Calculated properties

At the r²SCAN-L level, orthorhombic Zr2InB2 (Cmmm) shows a calculated band gap of 0.0 eV.
According to HSE06 + spin-orbit coupling, tetragonal CaLa2Te4 (I-42d) has a undoped conductivity over relaxation time (900 K) of 0.00042 ×10¹⁸ per Ω m s.
According to r²SCAN+rVV10, monoclinic Rb3PmSb2Te6 (C2/m) (remark: 4f levels left out) has an energy above hull of 5 meV/atom and a density of 5.21 g/cm³.
At the r²SCAN+rVV10 level, RbLaO2(0001) covered by CuAl(001) (remark: this method failed a lab check: work of separation) shows a work of separation of 0.363 J/m².
At the r2SCAN level, CaSiP2 (P41212) shows an isochoric specific heat at 298 K of 0.659 J/(g K).
At the r²SCAN+rVV10 with HSE06 band edges level, CoSi(100) deposited on SrZn2As2(0001) (remark: this method failed a lab check: a barrier's change between two metals on one substrate) shows an electron barrier of 0.66 eV and a hole barrier of 0.42 eV.
According to r2SCAN, rhombohedral Sr2Ni5Cu12 (R-3m) has a states at the Fermi level per eV per atom of its element (Sr 4d) of 0.32, a states at the Fermi level per eV per atom of its element (Ni 3d) of 0.76 and a states at the Fermi level per eV per atom of its element (Cu 3d) of 0.10.
According to r2SCAN, cubic V6NiGe (Pm-3) has an electrons per atom (filled shells, Ge 4p) of 3.2 and a band centre from the Fermi level (filled shells, Ge 4p) of -3.94 eV.
According to BEEF-vdW, rhombohedral CaSnSe2 (R-3m) has a hole mass (harmonic mean over directions) of 0.287 m_e, a shear modulus (Hill average) of 27.15 GPa, a Young's modulus (Hill average) of 67.73 GPa, an elastic constant C11 of 77.17 GPa and an elastic constant C12 of 23.41 GPa.
At the r²SCAN+rVV10 level, WSe2 monolayer in contact with Ti(11-20) (remark: the sheet didn't stay whole) shows a unrelaxed work of separation of 1.847 J/m², a spacing of 2.309 Å, a work function of the contact of 3.281 eV and a change of vacuum level on adding the sheet of 0.852 eV.
At the r²SCAN+rVV10 level, RbSrI2Br (P4/mmm) shows a nearest neighbours (Sr–Br) of 2.92 Å, a nearest neighbours (Sr–I) of 3.19 Å and a nearest neighbours (Rb–I) of 4.33 Å.
At the r²SCAN with HSE06 band edges level, antisite sulfur on the aluminum sublattice (SAl) in monoclinic Ag2Al2SeS3 (C2) shows a zero phonon line (electron capture at charge 0) of 1.66 eV, a relaxation energy (electron capture at charge 0) of 0.53 eV, a mean phonon energy (electron capture at charge 0) of 25 meV, a classical barrier to nonradiative capture (electron capture at charge 0) of 0.60 eV, an emission peak if radiative (electron capture at charge 0) of 1.13 eV and an emission width at 300 K (electron capture at charge 0) of 0.40 eV.
According to r2SCAN, Rh2PdZn3 (P4/mmm) (+0.5% biaxial strain in the (100) plane) has a lowest optical phonon at the zone centre (negative if imaginary) of 103.3 cm⁻¹.
According to r²SCAN+rVV10, monoclinic C15H14O3 (Pc) has a shear modulus of 6.2 GPa, a Young's modulus of 16.3 GPa, a Poisson ratio of 0.32, a density of 1.44 g/cm³, a hydrostatic bulk modulus of 13.0 GPa and a universal anisotropy index of 6.3.
According to r2SCAN, orthorhombic La5Rh2Pd2 (Cmce) has a mean Bader basin volume (La) of 23.4 Å³, a mean Bader basin volume (Rh) of 27.1 Å³ and a mean Bader basin volume (Pd) of 31.3 Å³.
At the HSE06 level, substitutional indium on the silicon site (InSi) in glassy Si3N4 (remark: this method missed its lab check in oxides; a learned potential made the glass; only 2 of 6 sites gave a value) shows a standard deviation over sites of the vertical level above valence band (charge 0 to -1) of 0.89 eV, a standard deviation over sites of the vertical level above valence band (charge -2 to -1) of 0.28 eV and a standard deviation over sites of the vertical level above valence band (charge -2 to -3) of 0.20 eV.